DFT results

Sc2SSeTe (Pm)
functional: PET-OMat-S+D3(BJ) (machine-learned potential)
unit-cell volume: 238.1 Å³
number of formula units Z: 2
volume per atom: 23.81 Å³

hexagonal HfWN₂ (P-6m2)
functional: SevenNet-0 (machine-learned potential)
volume of the conventional unit cell: 42.59 Å³
number of atoms in the cell: 4

tetragonal Rh₂LiSi₂ (P4/mbm)
functional: r²SCAN
unit-cell volume: 133.7 Å³
number of atoms in the cell: 10
volume per atom: 13.37 Å³

tetragonal HfZr₄Hg (P4/mmm)
functional: PET-OMat-S (machine-learned potential)
volume of the conventional unit cell: 135.7 Å³
number of atoms in the cell: 6